First-principles data

| crystal | symmetry | case | functional | remark | result |
|---|---|---|---|---|---|
| ordered CaSe0.25S0.75 | #123 | electrons | HSE06 with spin–orbit coupling | - | maximum S²σ/τ at 300 K 10 ×10¹⁰ W/(m K² s); maximum S²σ/τ at 600 K 29 ×10¹⁰ W/(m K² s); maximum S²σ/τ at 900 K 52 ×10¹⁰ W/(m K² s) |
| HfSn2F8 | #12 | holes | HSE06 with spin–orbit coupling | - | maximum PF/τ at 300 K with a Seebeck coefficient of at least 100 μV/K in magnitude 6.3 ×10¹⁰ W/(m K² s) |
| Cu3AsSeS3 | #8 | electrons | r²SCAN with spin–orbit coupling | The undoped crystal's own electrons and holes change the coefficient by 10 μV/K or more up to 10²⁰ per cm³ at 300 K, up to 10²⁰ at 600 K and up to 10²¹ at 900 K, and the second set's often at heavier doping and lower temperature too. Those values, of which some even have their sign reversed, hang on the overlap, and on giving electrons and holes the same relaxation time. r2SCAN can close a real gap. HSE06 gives these bands a gap of 0.39 eV | maximum S²σ/τ at 300 K 2.8 ×10¹⁰ W/(m K² s); maximum S²σ/τ at 600 K 9.7 ×10¹⁰ W/(m K² s); maximum S²σ/τ at 900 K 11 ×10¹⁰ W/(m K² s) |
| As2Se3 | #12 | electrons | r²SCAN with spin–orbit coupling | The undoped crystal's own electrons and holes change the coefficient by 10 μV/K or more up to 10¹⁹ per cm³ at 900 K, and the second set's often at heavier doping and lower temperature too. Those values hang on the gap, and on giving electrons and holes the same relaxation time. r2SCAN usually makes a gap too narrow. HSE06 gives these bands a gap of 1.03 eV | maximum PF/τ at 600 K with a Seebeck coefficient of at least 100 μV/K in magnitude 25 ×10¹⁰ W/(m K² s) |
| AgNbO3 | #63 | holes | r²SCAN with spin–orbit coupling | The undoped crystal's own electrons and holes change the coefficient by 10 μV/K or more up to 10¹⁸ per cm³ at 900 K, and the second set's often at heavier doping and lower temperature too. Those values hang on the gap, and on giving electrons and holes the same relaxation time. r2SCAN usually makes a gap too narrow. HSE06 gives these bands a gap of 2.36 eV | maximum S²σ/τ at 300 K 18 ×10¹⁰ W/(m K² s); maximum S²σ/τ at 600 K 28 ×10¹⁰ W/(m K² s); maximum S²σ/τ at 900 K 28 ×10¹⁰ W/(m K² s) |
| CaPd3O4 | Pm-3n | electrons | r²SCAN with spin–orbit coupling | The undoped crystal's own electrons and holes change the coefficient by 10 μV/K or more up to 10²⁰ per cm³ at 300 K, up to 10²¹ at 600 K and up to 10²¹ at 900 K, and the second set's often at heavier doping and lower temperature too. Those values, of which some even have their sign reversed, hang on the overlap, and on giving electrons and holes the same relaxation time. r2SCAN can close a real gap | maximum S²σ/τ at 300 K 10 ×10¹⁰ W/(m K² s); maximum S²σ/τ at 600 K 10 ×10¹⁰ W/(m K² s); maximum S²σ/τ at 900 K 6.1 ×10¹⁰ W/(m K² s) |
| V2O5 | #43 | electrons | HSE06 with spin–orbit coupling | - | maximum S²σ/τ at 300 K 15 ×10¹⁰ W/(m K² s); maximum S²σ/τ at 600 K 22 ×10¹⁰ W/(m K² s); maximum S²σ/τ at 900 K 25 ×10¹⁰ W/(m K² s) |
| D024 HfPt3 | - | holes | r²SCAN with spin–orbit coupling | The undoped crystal's own electrons and holes change the coefficient by 10 μV/K or more up to 10²⁰ per cm³ at 300 K, up to 10²¹ at 600 K and up to 10²¹ at 900 K, and the second set's often at heavier doping and lower temperature too. Those values, of which some even have their sign reversed, hang on the overlap, and on giving electrons and holes the same relaxation time. HSE06 gives these bands no gap | maximum S²σ/τ at 300 K 1.8 ×10¹⁰ W/(m K² s); maximum S²σ/τ at 600 K 6.0 ×10¹⁰ W/(m K² s); maximum S²σ/τ at 900 K 9.8 ×10¹⁰ W/(m K² s) |
| rock-salt NaF | - | electrons | HSE06 with spin–orbit coupling | - | maximum S²σ/τ at 300 K 3.2 ×10¹⁰ W/(m K² s); maximum S²σ/τ at 600 K 8.9 ×10¹⁰ W/(m K² s); maximum S²σ/τ at 900 K 16 ×10¹⁰ W/(m K² s) |
| Cs2Hg3Ge2S8 | #2 | electrons | HSE06 with spin–orbit coupling | - | maximum S²σ/τ at 300 K 4.4 ×10¹⁰ W/(m K² s); maximum S²σ/τ at 600 K 11 ×10¹⁰ W/(m K² s); maximum S²σ/τ at 900 K 19 ×10¹⁰ W/(m K² s) |
| K2SiP2 | #72 | holes | r²SCAN with spin–orbit coupling | - | maximum S²σ/τ at 300 K 11 ×10¹⁰ W/(m K² s); maximum S²σ/τ at 600 K 22 ×10¹⁰ W/(m K² s); maximum S²σ/τ at 900 K 29 ×10¹⁰ W/(m K² s) |
| α-BeH2 | - | electrons | r²SCAN with spin–orbit coupling | - | maximum PF/τ at 300 K with a Seebeck coefficient of at least 100 μV/K in magnitude 5.4 ×10¹⁰ W/(m K² s); maximum PF/τ at 600 K with a Seebeck coefficient of at least 100 μV/K in magnitude 20 ×10¹⁰ W/(m K² s) |